Computed values

Compound  Symmetry  Functional  Remark  Result
HfZr  Cmmm  r2SCAN+rVV10  -  volume of the conventional unit cell (4 atoms) 89.27 Å³
RbNiF4  P21/c  r2SCAN+U  -  volume of the conventional unit cell 170.5 Å³; number of atoms in the cell 12
Ti8C4N3  C2/m  DFT-r2SCAN  -  volume of the conventional unit cell 313.5 Å³; number of formula units Z 2; volume per atom 10.45 Å³
K2BrCl  P4/mmm  PET-OMAD-S (machine-learned potential)  -  volume of the conventional unit cell 131.6 Å³; number of formula units Z 1; volume per atom 32.90 Å³
Rb5In4I9  P4  DFT-r2SCAN  -  volume of the conventional unit cell 966.2 Å³; number of formula units Z 1
SrCu11  I41/amd  DFT-r2SCAN  -  volume of the conventional unit cell (48 atoms) 655.7 Å³
NaCdP  Pnma  DFT-r2SCAN  -  volume of the conventional unit cell 250.7 Å³; number of atoms in the cell 12
KAsS2  C2/c  r2SCAN+rVV10  -  volume of the conventional unit cell (16 atoms) 440.2 Å³; volume per atom 27.51 Å³
MgCo2N2  P-3m1  DFT-r2SCAN  -  volume of the conventional unit cell 45.50 Å³; number of formula units Z 1; volume per atom 9.100 Å³
LiMoO3  R3c  DFT-r2SCAN  -  volume of the conventional unit cell (hexagonal axes) 307.2 Å³; number of formula units Z 6; volume per atom 10.24 Å³
NbPF  P-6m2  DFT (LDA)  -  volume of the conventional unit cell (6 atoms) 91.38 Å³; volume per atom 15.23 Å³
Ta2Mo2C3  C2/m  DFT-r2SCAN  -  volume of the conventional unit cell (14 atoms) 166.7 Å³
aluminum orthovanadate  Cmcm  DFT-r2SCAN  -  volume of the conventional unit cell (24 atoms) 258.0 Å³; volume per atom 10.75 Å³
MoRu  P-3m1  DFT-r2SCAN  -  volume of the conventional unit cell (Z = 2) 58.60 Å³
4H(b)-tantalum(IV) selenide  -  PBE+D3(BJ)  -  volume of the conventional unit cell (Z = 4) 249.8 Å³
C15 ZrZn2  Fd-3m  DFT-PBE  -  volume of the conventional unit cell 405.5 Å³; number of atoms in the cell 24
NiFe  C2/m  MEAM (force field)  -  volume of the conventional unit cell 92.19 Å³; number of atoms in the cell 8
hafnium zirconate  Pc  DFT-PBE  -  volume of the conventional unit cell 142.1 Å³; number of atoms in the cell 12
PdGe  P4/nmm  DFT-HSE06  -  volume of the conventional unit cell (Z = 2) 62.31 Å³
AlRuGa  Pmmm  SOGGA  -  volume of the conventional unit cell 49.19 Å³; number of formula units Z 1; volume per atom 16.40 Å³
LiYRh4H  F-43m  DFT-PBEsol  -  volume of the conventional unit cell 416.9 Å³; number of formula units Z 4
BaZnS2  Pnma  DFT-r2SCAN  -  volume of the conventional unit cell (16 atoms) 397.9 Å³; volume per atom 24.87 Å³
MgGaAlS3Se  Cc  DFT-PBEsol  -  volume of the conventional unit cell 629.2 Å³; number of formula units Z 4; volume per atom 22.47 Å³
GaB5P3As3  P3m1  DFT-r2SCAN  -  volume of the conventional unit cell 166.6 Å³; number of atoms in the cell 12; volume per atom 13.88 Å³
Ba3Tl4Pb7  C2/m  DFT-r2SCAN  -  volume of the conventional unit cell 966.0 Å³; number of formula units Z 2
BaYI5  P21/m  r2SCAN+rVV10  -  volume of the conventional unit cell (Z = 2) 586.9 Å³
NaKPdH2  I4mm  PET-OMAD-S (machine-learned potential)  -  volume of the conventional unit cell 179.3 Å³; number of formula units Z 2; volume per atom 17.93 Å³
Ti4IrRh  P4/mmm  PET-OMat-S (machine-learned potential)  -  volume of the conventional unit cell (Z = 1) 92.75 Å³
In2GaP2Sb  Cm  DFT-r2SCAN  -  volume of the conventional unit cell (Z = 2) 318.4 Å³
Y3NiSn3Ge2  P-62m  DFT-r2SCAN  -  volume of the conventional unit cell 199.5 Å³; number of atoms in the cell 9
KLaSn2O6  P4/mmm  DFT-r2SCAN  -  volume of the conventional unit cell 134.3 Å³; number of formula units Z 1
C17H22B10  P-1  rVV10  doubtful  volume of the conventional unit cell 883.0 Å³; number of atoms in the cell 98